Simulation summary

When a-SiO₂ with an Ir metal gate is calculated with r2SCAN with HSE06 band edges (remark: a learned potential made the glass; doubtful), the ΦBp is 4.351 eV.
When Ni3Pt on amorphous ZrO2 is calculated with r2SCAN with HSE06 band edges (remark: a learned potential made the glass; doubtful), the ΦBp is 3.352 eV.